First-principles data

Within r2SCAN, Al₇Be₂Pt₆ (R3̄, no. 148) is found to have a unit cell volume (hexagonal axes, 45 atoms) of 680.9 Å³.